Simulation summary

Aea2 Si2CN4(100) on Fm-3m Cu(110)
functional: r2SCAN+rVV10
remark: an idealized interface; this method failed its lab check
inverse interface capacitance with relaxed ions: -1.8 m²/F
added equivalent oxide thickness with relaxed ions: -0.6 Å